First-principles data

ZrVAl [Imma, orthorhombic] by r2SCAN -> Zr 4d orbital occupancy per atom 3.0, barycentre of the filled part of the Zr 4d band referenced to the Fermi energy -1.59 eV, V 3d orbital occupancy per atom 3.9, barycentre of the filled part of the V 3d band referenced to the Fermi energy -1.37 eV, Al 3p orbital occupancy per atom 2.5, barycentre of the filled part of the Al 3p band referenced to the Fermi energy -2.60 eV
LaMg4Rh [Pmma] by r2SCAN -> La 5d orbital occupancy per atom 2.7, barycentre of the filled part of the La 5d band referenced to the Fermi energy -1.68 eV, La 4f orbital occupancy per atom 0.2, barycentre of the filled part of the La 4f band referenced to the Fermi energy -1.70 eV, Rh 4d orbital occupancy per atom 8.8, barycentre of the filled part of the Rh 4d band referenced to the Fermi energy -2.49 eV
Co3Cr3Te2O16 [Cm] by r2SCAN+U -> Co 3d orbital occupancy per atom 7.1, cobalt 3d band centre (filled states only, valence band top at zero) -2.64 eV, Cr 3d orbital occupancy per atom 4.0, chromium 3d band centre (filled states only, valence band top at zero) -2.69 eV, Te 5s orbital occupancy per atom 0.8, tellurium 5s band centre (filled states only, valence band top at zero) -10.40 eV
Ag2Au3Zn4 [C2/m] by r2SCAN -> Ag 4d orbital occupancy per atom 9.9, barycentre of the filled part of the Ag 4d band referenced to the Fermi energy -5.24 eV, Au 5d orbital occupancy per atom 9.8, barycentre of the filled part of the Au 5d band referenced to the Fermi energy -4.97 eV, Zn 3d orbital occupancy per atom 10, barycentre of the filled part of the Zn 3d band referenced to the Fermi energy -7.82 eV
Ca2Pd3PtGa4 [P-4m2, tetragonal] by r2SCAN -> Ga 4p orbital occupancy per atom 2.3, barycentre of the filled part of the Ga 4p band referenced to the Fermi energy -3.10 eV
Mn2SiF8 [C2/m, monoclinic] by r2SCAN+U -> Mn 3d orbital occupancy per atom 5.1, manganese 3d band centre (filled states only, valence band top at zero) -1.54 eV, Si 3p orbital occupancy per atom 0.6, silicon 3p band centre (filled states only, valence band top at zero) -6.98 eV, F 2p orbital occupancy per atom 5.7, fluorine 2p band centre (filled states only, valence band top at zero) -4.35 eV
ScNb5Mo6 [Immm, orthorhombic] by r2SCAN -> Sc 3d orbital occupancy per atom 1.8, barycentre of the filled part of the Sc 3d band referenced to the Fermi energy -1.49 eV, Nb 4d orbital occupancy per atom 4.2, barycentre of the filled part of the Nb 4d band referenced to the Fermi energy -2.05 eV, Mo 4d orbital occupancy per atom 5.3, barycentre of the filled part of the Mo 4d band referenced to the Fermi energy -1.88 eV
YMn2PN [Cmcm, orthorhombic] by r2SCAN -> N 2p orbital occupancy per atom 4.2, barycentre of the filled part of the N 2p band referenced to the Fermi energy -4.52 eV